First-principles data

DFT-PBE predicts that TaMoCo2 in Pmmm (remark: doubtful: it includes the strain energy of another functional's geometry) has an E_f of 0.0 eV/atom.